DFT results

| Formula | Symmetry | Case | Method | E<sub>vac</sub> (most electronegative element) [eV] | Total magnetic moment change ΔM upon vacancy formation [Bohr magnetons] |
|---|---|---|---|---|---|
| Ni1 Si3 Sr1 | I4mm | neutral V<sub>Si</sub> defect | r2SCAN meta-GGA | 1.08 | 0.00 |